- chalcopyrite CuAlS2 [I-42d], temperature: 300: Boltzmann equation in PET-MAD (on a structure that the potential relaxed and DFT didn't) isotropic average of the lattice thermal conductivity κ<sub>l</sub> at room temperature from MLP-based BTE calculations 5.40 W/mK, MLIP-BTE lattice thermal conductivity κ<sub>L</sub> in the best-conducting direction at room temperature 5.40 W/mK, smallest eigenvalue of κ<sub>lat</sub> (ML potential, phonon BTE, T = 300 K) 5.20 W/mK, max-to-min anisotropy ratio of the phonon thermal conductivity at room temperature from BTE calculations with a machine-learned force field 1.04, average isotopically pure lattice thermal conductivity at room temperature (BTE, machine-learning potential) 5.40 W/mK, mode-averaged relative phonon linewidth ⟨Γ/ω⟩ (MLFF + BTE, 300 K) 2.9 %
- ZnSi<sub>3</sub>P<sub>4</sub> [P2/m, No. 10], temperature: 300: Boltzmann equation in PET-MAD, on a structure that the potential relaxed and DFT didn't isotropic average of the lattice thermal conductivity κ<sub>l</sub> at room temperature from MLP-based BTE calculations 14.63 W/mK, MLIP-BTE lattice thermal conductivity κ<sub>L</sub> in the best-conducting direction at room temperature 27.82 W/mK, smallest eigenvalue of κ<sub>lat</sub> (ML potential, phonon BTE, T = 300 K) 3.83 W/mK, max-to-min anisotropy ratio of the phonon thermal conductivity at room temperature from BTE calculations with a machine-learned force field 7.26, average isotopically pure lattice thermal conductivity at room temperature (BTE, machine-learning potential) 15.01 W/mK, mode-averaged relative phonon linewidth ⟨Γ/ω⟩ (MLFF + BTE, 300 K) 0.7 %